Simulation summary

When rhombohedral LuBN2 [R-3m, no. 166] is calculated with r2SCAN+rVV10, the formation energy is -1.6 eV/atom. When cubic CoCuAl2 [Fm-3m, no. 225] is calculated with DFT-PBEsol, the lowest optical-branch frequency at the BZ center (negative for an imaginary mode) is 158.6 cm⁻¹, the electron-phonon coupling strength λ is 0.344 and the average distance an electron travels between collisions at 300 K is 10.57 nm. When orthorhombic ZrTi2Cd2Sn2 [Fmmm, no. 69] is calculated with PET-MAD-S 1.6 (machine-learned potential), the lowest optical-branch frequency at the BZ center (negative for an imaginary mode) is 65.57 cm⁻¹. We ran DFT-r2SCAN on tetragonal Co2BeB2 [P4/mbm, no. 127] and found that its maximum on-site magnetic moment is 0.86 μ_B, its μ_0M_s is 0.55 T, its unsigned degree of spin polarisation at EF is 35 % and its energy of the lowest non-ferromagnetic order relative to the ferromagnetic state is 4 meV per magnetic atom. When LiBF4 [Cmcm] is calculated with r2SCAN+rVV10, the computed bandgap energy is 9.9 eV. We ran DFT-r2SCAN on rhombohedral Ti4Au4N3 [R-3m, no. 166] and found that its bulk modulus is 192 GPa. We ran DFT-PBE on tetragonal Dy2Ir2In [P4/mbm, no. 127] and found that its volumetric mass density is 12.64 g cm⁻³ and its DOS at EF is 0.55 per eV per atom. We ran r2SCAN+rVV10 on orthorhombic CaGeP2 [Pna2_1, no. 33] and found that its V/N is 23 Å3/atom. In experiments on AlP (F-43m), the density is 2.4 g/cm³ (cubic, 300 K) and the cohesive energy is 198 kcal/mol. When zinc blende aluminum phosphide is calculated with DFT-r2SCAN, the volumetric mass density is 2.34 g cm⁻³, the energy above the convex hull of competing phases is -587 meV/atom and the cohesive energy of the solid is 4.23 eV/atom. We ran DFT-PBE on CaGa2As2 [R-3m] and found that its total magnetic moment per atom is 0.0 μB per atom. When tetragonal CoMnFeO4 [P4_122, no. 91] is calculated with r2SCAN+U, the total magnetic moment per atom is 0.3 μB per atom. We ran DFT-r2SCAN on rhombohedral Al9O3N7 [R3m, no. 160] and found that its modulus of rigidity is 124 GPa and its Young modulus is 311 GPa.